Simulation summary

## PdPt6 in C2/m
PBEsol+DMFT results
Sommerfeld coefficient γ: 32.690 mJ/(mol K²)

## LaFeCN in P4/nmm, at p = 15 GPa
PBEsol+DMFT results
Sommerfeld coefficient γ: 4.264 mJ/(mol K²)

## Ru4Al5Ge in Cmmm
PBEsol+DMFT results
Sommerfeld coefficient γ: 5.83 mJ/(mol K²)

## V4InGeN2 in P-6m2
PBEsol+DMFT results
Sommerfeld coefficient γ: 20.144 mJ/(mol K²)

## PtRuNi2Si2 in P4mm
PBEsol+DMFT results
Sommerfeld coefficient γ: 9.582 mJ/(mol K²)

## Ru2Ir3Co2 in C2/m, (100) face, 8.7 Å thick
PBEsol+DMFT results
Sommerfeld coefficient γ: 52.325 mJ/(mol K²)

## TaTiPtSe6 in Cm, at p = 0.5 GPa
PBEsol+DMFT results
Sommerfeld coefficient γ: 12.312 mJ/(mol K²)

## BaSrNi4Zn6 in Amm2
PBEsol+DMFT results
Sommerfeld coefficient γ: 15.77 mJ/(mol K²)

## La2PtNiB2N2 in P-4m2
PBEsol+DMFT results
Sommerfeld coefficient γ: 7.488 mJ/(mol K²)

## V4W3 in C2/m
PBEsol+DMFT results
Sommerfeld coefficient γ: 19.110 mJ/(mol K²)

## VTaS4 in Pnc2
PBEsol+DMFT results
Sommerfeld coefficient γ: 25.350 mJ/(mol K²)

## Ta2V2GeSi in P4mm
PBEsol+DMFT results
Sommerfeld coefficient γ: 7.848 mJ/(mol K²)

## HfZrVS6 in P312
PBEsol+DMFT results
Sommerfeld coefficient γ: 44.442 mJ/(mol K²)

## Rh3Ni in Pm-3m
PBEsol+DMFT results
Sommerfeld coefficient γ: 31.960 mJ/(mol K²)

## TiRu2NiAlSi in I4mm
PBEsol+DMFT results
Sommerfeld coefficient γ: 4.506 mJ/(mol K²)

## LaRh2Si2 in I4/mmm, (100) face, 8.2 Å thick
PBEsol+DMFT results
Sommerfeld coefficient γ: 5.370 mJ/(mol K²)

## MgNi4Sb2 in R-3m
PBEsol+DMFT results
Sommerfeld coefficient γ: 14.665 mJ/(mol K²)

## TiTa2NbC4 in P4mm, (110) face, 4.4 Å thick
PBEsol+DMFT results
Sommerfeld coefficient γ: 7.808 mJ/(mol K²)

## La2NiO2 in I4/mmm, constrained to the La2NiN2 lattice
PBEsol+DMFT results
Sommerfeld coefficient γ: 7.260 mJ/(mol K²)

## ε-TiO, +0.75% (0001) biaxial strain
PBEsol+DMFT results
Sommerfeld coefficient γ: 0.572 mJ/(mol K²)

## La2NiSb in Pnma
PBEsol+DMFT results
Sommerfeld coefficient γ: 9.508 mJ/(mol K²)

## TaMoSi2C4 in P3m1, at p = 4 GPa
PBEsol+DMFT results
Sommerfeld coefficient γ: 8.896 mJ/(mol K²)

## Ca2CuO4 in I4/mmm
PBEsol+DMFT results
Sommerfeld coefficient γ: 2.156 mJ/(mol K²)

## SnHfMoS6 in P3m1, at p = 2 GPa
PBEsol+DMFT results
Sommerfeld coefficient γ: 7.992 mJ/(mol K²)

## Ni2CuAl3 in P-3m1
PBEsol+DMFT results
Sommerfeld coefficient γ: 3.876 mJ/(mol K²)

## Ir3PdNi4 in Pmm2
PBEsol+DMFT results
Sommerfeld coefficient γ: 37.360 mJ/(mol K²)

## TiSnPtSe6 in P3m1, +1.2% (0001) biaxial strain
PBEsol+DMFT results
Sommerfeld coefficient γ: 3.258 mJ/(mol K²)

## ordered W0.25Mo0.75 in Fm-3m
PBEsol+DMFT results
Sommerfeld coefficient γ: 1.429 mJ/(mol K²)

## NbCo4Ti5 in P4/mmm, constrained to the NbCo4Al5 lattice
PBEsol+DMFT results
Sommerfeld coefficient γ: 31.77 mJ/(mol K²)

## TiCoCu in I4mm
PBEsol+DMFT results
Sommerfeld coefficient γ: 13.422 mJ/(mol K²)

## 1T-NbTe2 in P-3m1, at p = 2 GPa
PBEsol+DMFT results
Sommerfeld coefficient γ: 5.502 mJ/(mol K²)
measured: NbTe2 (C2/m) at ambient pressure: Sommerfeld coefficient 3 mJ/(mol K²)

## Ti6MnP2 in P-62m, (10-10) face, 17.6 Å thick
PBEsol+DMFT results
Sommerfeld coefficient γ: 41.877 mJ/(mol K²)